Computed values

Calculations on AlZn3Sr4 [No. 25] with r²SCAN yield a cell volume (8 atoms) of 255.0 Å³ and a volume per atom of 31.87 Å³.